Calculations on orthorhombic CuSScSe₂Sr [Cmcm, no. 63] (at 600 K) with r2SCAN meta-GGA yield a cutoff frequency for 50% of the phonon heat transport of 54 cm⁻¹ and a cutoff frequency for 90% of the phonon heat transport of 155 cm⁻¹.